{"compound": "CaMgS2O8", "space_group": "P-3m1, no. 164", "method": "PBEsol", "unit-cell volume (12 atoms) [Å³]": 147.8}
{"compound": "cubic Cs2AgFeCl6", "method": "PBEsol", "remark": "not the ground state", "volume of the unit cell (40 atoms) [Å³]": 1028}